DFT results

When HgBrF (Pnma, no. 62) is calculated with HSEsol, the computed least direct gap is 3.41 eV, the density is 6.69 g/cm³ and the energy above competing phases is 8 meV/atom.
We ran r²SCAN on ZnAu2O4 (P2_1/c, no. 14) and found that its density is 10.09 g/cm³, its energy above competing phases is 12 meV/atom and its cohesive energy is 3.37 eV/atom.
We ran r2SCANh on CaHo2S4 (Pnma, no. 62) (remark: 4f moments left out) and found that its magnetic moment is 0.0 μB/atom.
We ran r²SCAN on Co3S2 (R32, no. 155) and found that its magnetic moment is 0.0 μB/atom.